When SnGeTe3 (space group P-31m) (-1% (0001) biaxial strain) is calculated with optB88-vdW, the density of electronic states g(E) within roughly 0.2 eV on either side of the Fermi level is 0.424 states/eV per atom, the ΔE vs. the undeformed cell is 1.341 meV per atom and the average in-plane stress (tensile positive) is -0.661 GPa.

We ran DFT (r2SCAN) on InAu2Ho2 (space group P4/mbm) and found that its perceptual lightness L* is 78, its a* is 12 and its C*ab is 13.

We ran MACE-MPA-0 (machine-learned potential) on MoVAs2 (space group P-3m1) and found that its elastic stiffness c44 is 173.2 GPa, its Voigt-Reuss-Hill Poisson ratio ν_VRH is 0.228, its longitudinal sound velocity vl (polycrystalline) is 6.348 km/s, its polycrystalline transverse sound velocity is 3.768 km/s and its Debye temperature (elastic) is 496.7 K.

We ran hybrid DFT (HSE06) on UAgNa2Cl8 (space group P2/m) and found that its calculated E_gap is 1.7 eV.

When p-type carriers in InZnAsTe (space group R3m) is calculated with HSE06 with spin–orbit coupling, the thermopower S with 1e+18 carriers/cm³ at 600 K is 548 μV K⁻¹, the thermopower S with 1e+19 carriers/cm³ at 600 K is 351 μV K⁻¹, the thermopower S with 1e+20 carriers/cm³ at 600 K is 170 μV K⁻¹ and the thermopower S with 1e+21 carriers/cm³ at 600 K is 61 μV K⁻¹.

When Ru3Sb on amorphous Al2O3 is calculated with r2SCAN with HSE06 band edges (remark: a learned potential made the glass; doubtful), the p-type Schottky barrier is 3.771 eV.

We ran r2SCAN+U on Ba3FeNb2O9 (space group C2/m) and found that its electron effective mass is 1.00 m₀.

We ran a dielectric-dependent hybrid with spin–orbit coupling on PbZr0.25Ge0.75O3/CaHfO3 on AgNbO3(001) and found that its valence band offset ΔEv (positive if lower in CaHfO3) is 0.980 eV, its calculated energy gap of PbZr0.25Ge0.75O3 is 3.25 eV and its calculated energy gap of CaHfO3 is 6.72 eV.

We ran DFT (LDA) on PdCs2H6 (space group Fm-3m) and found that its lowest optical phonon frequency at Γ (imaginary shown as negative) is 61.12 cm⁻¹, its average ε∞ is 3.059, its orientationally averaged refractive index in the long-wavelength limit is 1.749 and its birefringence Δn (ne − no) is 0.000.

We ran r2SCAN+rVV10 on BiAlCa2O6 (space group Fm-3m) and found that its calculated Eg (direct) is 1.169 eV.

When ditin trioxide (space group R-3) is calculated with hybrid DFT (HSE06), the calculated E_gap is 3.5 eV.

When Ni2Sr3Ge3 (space group Cmcm) is calculated with DFT (r2SCAN), the bare Drude plasma energy is 3.23 eV, the minimum unscreened plasma energy over polarizations is 1.73 eV, the lowest bulk plasmon energy is 12.68 eV, the −ε′/ε″ (633 nm) is 0.15, the solar-weighted absorptance of an optically thick sample is 50 % and the T_lum (film thickness 10 nm) is 45 %.

We ran DFT (LDA) on BaAs2Te4 (space group R-3m) and found that its average volume per atom is 30 Å³ per atom.

We ran DFT (r2SCAN) on Rh2NiCr (space group Pmmm) and found that its ε2^inter(3 eV) is 21 and its ε2^inter(5 eV) is 6.0.

When a P_C center in 10H-carborundum (space group P3m1) (site at 0 0 0.68, multiplicity 1, Wyckoff letter a) is calculated with r2SCAN with HSE06 band edges, the (1+/0) CTL above the VBM is 2.84 eV and the (1+/0) CTL below the CBM is 0.06 eV. In experiments on SiC (6H, P63mc), the defect level below the conduction band is 70 meV (for P, donor, one of two levels).

We ran r2SCAN+rVV10 on tetragonal TiAl3(101) on top of α-V2C(110) and found that its W_sep is 4.91 J m-2, its shortest interfacial contact distance is 2.46 angstrom and its contact potential difference Φ(TiAl3) − Φ(V2C) is 0.66 eV.